At the r²SCAN level, hexagonal NaAlSiO4 (P-6) shows a cell volume (Z = 3) of 181.7 Å³. According to HSE06, In2PSb (I-42d) has a cell volume (16 atoms) of 479.7 Å³. According to PET-OMat-S+D3(BJ) (machine-learned potential), triclinic Co4SbAs3S4 (P1) has a cell volume of 174.3 Å³ and a number of formula units Z of 1. According to PBEsol, orthorhombic CuW3 (Immm) has a cell volume of 119.0 Å³, a number of atoms in the cell of 8 and a volume per atom of 14.88 Å³.